Task: estimate the PBEsol result for N2 Nb1 Ta1 (space group I-42m).
Answer: total magnetic moment 0.00 μB per formula unit

Task: estimate the r2SCAN+U result for Mg1 Mo2 O5 (space group Cmcm).
Answer: total magnetic moment 0.00 μB per formula unit

Task: estimate the r2SCAN result for Na3Ti14N18 (space group C2/m).
Answer: total magnetic moment 0.00 μB per formula unit

Task: estimate the HSE06 result for In7 Te10 (space group R32).
Answer: total magnetic moment 0.00 μB per formula unit

Q: What does optB88-vdW give for Bi2 Hg1 Te4 (space group R-3m)?
A: The total magnetic moment is 0.00 μB per formula unit.

Q: What does WC give for lepidocrocite (HFeO2) (space group Cmcm) (remark: not the ground state)?
A: The total magnetic moment is 4.21 μB per formula unit.

Q: What does LDA give for Au3 Eu1 (space group Fm-3m) (remark: another spin order may be lower)?
A: The total magnetic moment is 6.68 μB per formula unit.

Q: What does SOGGA give for Fe1 Pd5 (space group Cmmm)?
A: The total magnetic moment is 4.88 μB per formula unit.

Q: What does PBE give for Fe3 Mn1 (space group Cmmm) (remark: another spin order may be lower)?
A: The total magnetic moment is 7.29 μB per formula unit.

Task: estimate the HSE06 result for Sn12Ge3IrO31F (space group Fmm2).
Answer: total magnetic moment 0.00 μB per formula unit

Q: What does PBEsol give for Ba1 Ge2 In2 (space group P-3m1)?
A: The total magnetic moment is 0.00 μB per formula unit.

Q: What does HSE06 give for BaPb2MgF8 (space group P4/mmm)?
A: The total magnetic moment is 0.00 μB per formula unit.

Task: estimate the r2SCAN+rVV10 result for Ba1 Bi1 Na1 Te1 (space group P2_1/m).
Answer: total magnetic moment 0.00 μB per formula unit

Task: estimate the r2SCAN result for Ge1 Ta2 (space group I4/mmm).
Answer: total magnetic moment 0.00 μB per formula unit

Q: What does r2SCAN give for Ir2 Ru1 (space group Immm)?
A: The total magnetic moment is 0.00 μB per formula unit.

Q: What does r2SCAN give for rock-salt NbC (space group Fm-3m)?
A: The total magnetic moment is 0.00 μB per formula unit.